Computed values

| Crystal | Symmetry | Method | Result |
|---|---|---|---|
| GeV2Se5 | Pm | r²SCAN+rVV10 | conventional cell volume (Z = 4) 722.2 Å³ |
| KMnScTe3 | Cmcm | r²SCAN+rVV10 | conventional cell volume (Z = 4) 737.5 Å³ |
| KAuTe | Pmma | r²SCAN+rVV10 | conventional cell volume 196.9 Å³; number of formula units Z 2 |
| BaRh2GaAs | I4mm | LDA | conventional cell volume 200.5 Å³; number of formula units Z 2 |
| ScRe6Sn6 | P6/mmm | PBE | conventional cell volume (13 atoms) 246.2 Å³; volume per atom 18.94 Å³ |
| InGa2AlSb2As2 | Cm | LDA | conventional cell volume 421.2 Å³; number of formula units Z 2 |
| zinc-blende BP | - | PBE | conventional cell volume 93.99 Å³; number of atoms in the cell 8; volume per atom 11.75 Å³ |
| 3C-SiC | F-43m | PET-OMAD-S+D3(BJ) (machine-learned potential) | conventional cell volume (Z = 4) 81.29 Å³ |